According to PBEsol+DMFT, CoNiCu3 (Imm2) (at 20 GPa) has a largest lasting moment of a d shell in the paramagnet of 0.928 μB, a largest instantaneous moment of a d shell of 1.556 μB and a mass enhancement of the quasiparticles of 2.332.
According to HSE06, Ba3Ir2O9 (R-3c) has a computed least direct gap of 2.35 eV and a computed band gap with spin-orbit coupling of 2.13 eV.
According to r2SCAN, SbNiF6 (R-3) (at 4.5 GPa) has a density of states within about 0.2 eV of the Fermi level of 0.249 states/eV per atom, a spin polarisation near the Fermi level of -80.21 % and a largest spin moment on one atom of 1.662 μB.
At the r²SCAN+rVV10 level, Cu3O2(AsF6) (C2/m) shows a magnetisation of 0.14 T and a spin polarisation at Fermi level of -100 %.
At the r²SCAN+SOC level, electrons in Ga2Se2S (Cc) shows a highest power factor over relaxation time (with a coefficient of at least 100 microvolt per K, 300 K) of 1.9 ×10¹⁰ W/(m K² s) and a highest power factor over relaxation time (with a coefficient of at least 100 microvolt per K, 600 K) of 5.1 ×10¹⁰ W/(m K² s).
According to r²SCAN shifted to the HSE06 gap, Mn(BH4)2 (I4_1/acd) has a refractive index at long wavelengths of 1.71, an electronic permittivity of 2.91, a refractive index at 589 nm of 1.73, a birefringence at long wavelengths of 0.022, a birefringence at 589 nm of 0.024 and a Abbe number of 40.
According to r2SCAN, Ba5SrPt4 (C2/m) has a mean Bader basin volume (Ba) of 39.6 Å³, a mean Bader basin volume (Sr) of 20.1 Å³ and a mean Bader basin volume (Pt) of 42.1 Å³.
According to r²SCAN+rVV10, TiOS (P2_1/m) has a formation energy of -2.35 eV per atom.
According to r2SCAN, BaPtSn3 (I4mm) has a plasma energy (a) of 4.5 eV and a plasma energy (c) of 3.7 eV.
At the HSE06+SOC level, the junction between In0.125Al0.6875Ga0.1875Sb and AlAs0.375Sb0.625, strained to GaSb (110) shows an electron barrier from the first layer into the second of -0.133 eV, a hole barrier from the first layer into the second of 0.368 eV, a computed first layer's gap of 1.211 eV and a computed second layer's gap of 1.447 eV.
At the rVV10 level, Sn4SiGe3Se12 (P1) shows a mean electron effective mass of 0.65 electron masses.
According to r2SCAN, CaMgB6O8(OH)6·3H2O (P2/c) has a bulk modulus of 49 GPa.